Calculated properties

Task: estimate the PBE result for TlPbVS4 in I222.
Answer: density 4.39 g/cm^3, energy above the convex hull of competing phases 25 meV/atom and E_coh per atom 3.85 eV/atom